V3Mn5 (space group No. 65) by r2SCAN + spin-orbit coupling => magnetic polarization J (spin only) 0.52 T